{"formula": "Sc4ZrZn5", "sg": "P4/mmm, tetragonal", "xc": "r2SCAN", "unit cell volume (Z = 1) [Å³]": 184.4}
{"formula": "Li3P", "sg": "P6/mmm, hexagonal", "xc": "LDA", "unit cell volume [Å³]": 76.23, "number of formula units Z": 1}
{"formula": "1T-NbTe2", "xc": "r2SCAN+rVV10", "volume of the conventional unit cell (3 atoms) [Å³]": 81.57, "volume per atom [Å³]": 27.19}
{"formula": "MgCd4Te5", "sg": "R3m, rhombohedral", "xc": "LDA", "unit cell volume (hexagonal axes, 30 atoms) [Å³]": 1004, "volume per atom [Å³]": 33.46}